DFT results

crystal & symmetry & case & functional & T_N^MFA (linear response) [K] \\
\hline
Cs2NiF5 & P4/mmm & transition: Néel & r2SCAN linear response, mean field & 331 \\
orthorhombic CsFeSe3Sn & #69 & - & r2SCAN linear response, mean field & 1536 \\